Ba2MoO4 [I4/mmm] was studied in DFT (r2SCAN), where its density equals 6.57 g/cm³, its energy above competing phases equals -18 meV/atom, its cohesive energy equals 5.71 eV/atom and its states at Fermi level equals 0.19 per eV per atom.